DFT results

GaSiO3 in I41/a by r2SCAN => density 3.18 g/cm³, energy above competing phases 129 meV/atom, cohesive energy 5.60 eV/atom
Sc4Co3B4 in P6/mmm by r2SCAN => density 4.81 g/cm³, energy above competing phases 109 meV/atom, cohesive energy 5.52 eV/atom, states at Fermi level 0.43 per eV per atom
Cu2CdSiTe2S2 in C2 by r2SCAN => density 5.26 g/cm³, energy above competing phases 59 meV/atom, cohesive energy 3.39 eV/atom
AgScGeO4 in I-4 by r2SCAN => density 4.216 g/cm³, mean distance to the nearest neighbour 1.876 Å, lattice constant a 5.255 Å, lattice constant c 8.256 Å, mean distance from the Sc site to its 4 nearest neighbours 1.980 Å
ZnAl2S4 in Fd-3m by r2SCAN => density 3.27 g/cm³, energy above competing phases -27 meV/atom, cohesive energy 4.12 eV/atom; vs lab value: density = 3.25 g/cm³ (spinel, experimental density)
ZrV2O6 in C2/m by r2SCAN+U => density 4.74 g/cm³, energy above competing phases 64 meV/atom
ScMn3Rh3P4 in P-6m2 by r2SCAN => density 6.96 g/cm³, energy above competing phases 14 meV/atom, cohesive energy 4.87 eV/atom, states at Fermi level 0.14 per eV per atom
TaMo2MnC2 in Pc by r2SCAN => density 10.11 g/cm³, cohesive energy 6.49 eV/atom, states at Fermi level 0.427 per eV per atom
ordered KTa0.5Nb0.5O3 in Imm2 by r2SCAN => density 5.791 g/cm³, mean distance to the nearest neighbour 2.095 Å, lattice constant a 5.676 Å, lattice constant b 7.959 Å, lattice constant c 5.688 Å, mean distance from Nb to its 6 nearest neighbours 2.007 Å
ThPtGe in P63/mmc by r2SCAN => density 12.65 g/cm³, energy above competing phases 12 meV/atom, cohesive energy 6.36 eV/atom, states at Fermi level 0.42 per eV per atom
melt-quenched amorphous Se-Sb-Ge (45 at.% Sb and 6 at.% Ge, balance Se) by r2SCAN+rVV10 (remark: a learned potential made the glass) => density 5.33 g/cm³
Be2BO2(BO3) in Ima2 by r2SCAN => density 2.62 g/cm³, energy above competing phases 10 meV/atom, cohesive energy 6.55 eV/atom